DFT results

- tetragonal Cd2SeTe in I-42d: PET-OMat-S+D3(BJ) (machine-learned potential) cell volume 505.2 Å³, number of formula units Z 4, volume per atom 31.58 Å³